When Zr3Y2Si4 (No. 14) is calculated with r²SCAN+rVV10, the conventional cell volume (Z = 2) is 361.1 Å³.